Calculated properties

C2NbSi (space group R3m) by PET-OMat-S (machine-learned potential) -> cell volume V (hexagonal axes, Z = 3) 149.6 Å³
Ba2Pt6ZnSi (space group R-3m) by r2SCAN -> volume of the unit cell (hexagonal axes, 30 atoms) 642.9 Å³, volume per atom 21.43 Å³
GaPd2SbZr2 (space group R3m) by r2SCAN -> unit cell volume (hexagonal axes, 18 atoms) 368.3 Å³
Mo2N3Zr (space group P6322) by PET-OMAD-S (machine-learned potential) -> unit-cell volume (12 atoms) 126.2 Å³, volume per atom 10.51 Å³
Ba4O3 (space group R-3m) by PBEsol -> cell volume V (hexagonal axes) 528.1 Å³, number of atoms in the cell 21
AtMn15NaSe15 (space group C2) by HSE06 -> cell volume V (64 atoms) 1713 Å³
H4O4P2Zn (space group Pmma) by r²SCAN+rVV10 -> unit cell volume 247.1 Å³, number of atoms in the cell 22, volume per atom 11.23 Å³
CS3V3 (space group P21/m) by r2SCAN -> unit cell volume (14 atoms) 199.1 Å³, volume per atom 14.22 Å³
cubic PbHfO3 (space group Pm-3m) by PBE -> unit cell volume 71.94 Å³, number of formula units Z 1
CuZr (space group P21/m) by r2SCAN -> cell volume V (4 atoms) 69.72 Å³
Cs4Rb4TeSe3 (space group I4mm) by SevenNet-0 (machine-learned potential) -> volume of the conventional unit cell 1202 Å³, number of formula units Z 2, volume per atom 50.10 Å³
LiPa3O8 (space group I4/mmm) by r2SCAN -> unit-cell volume (Z = 4) 603.4 Å³, volume per atom 12.57 Å³
LaCuOSe (space group P4/nmm) by LDA -> volume of the unit cell 135.2 Å³, number of formula units Z 2
O4SiSn (space group F-43m) by r2SCAN -> cell volume 533.7 Å³, number of formula units Z 4
ordered Cd0.6Hg0.4S0.2Se0.8 (space group R3m) by r2SCAN -> volume of the conventional unit cell (hexagonal axes, 30 atoms) 855.0 Å³
PtTe2 (space group P-3m1) by PBEsol+SOC -> cell volume (Z = 1) 73.06 Å³
In2S3Si (space group P-1) by r²SCAN+rVV10 -> unit cell volume 301.0 Å³, number of formula units Z 2
Mg3MnTe4 (space group P-4m2) by LDA -> volume of the conventional unit cell 249.5 Å³, number of formula units Z 1, volume per atom 31.19 Å³
Co3Pt2Si4 (space group P3m1) by HSE06 -> volume of the unit cell (9 atoms) 121.0 Å³
Co4GaMn3 (space group P4/mmm) by r2SCAN -> unit cell volume (Z = 1) 92.35 Å³
Pt2RhTa3 (space group P4/mmm) by r2SCAN -> unit-cell volume (Z = 1) 95.70 Å³, volume per atom 15.95 Å³
YMgAlSe4 (space group Imma) by r²SCAN+rVV10 -> unit cell volume 688.8 Å³, number of formula units Z 4
Al5CuGa2 (space group Cmcm) by r2SCAN -> unit cell volume (32 atoms) 521.3 Å³, volume per atom 16.29 Å³
B2BiO6Sc (space group R32) by HSE06 -> cell volume (hexagonal axes, Z = 3) 346.2 Å³, volume per atom 11.54 Å³